{"formula": "orthorhombic Ca3GeO", "sg": "C2221", "xc": "HSE06", "conventional cell volume (40 atoms) [Å³]": 850.0, "volume per atom [Å³]": 21.25}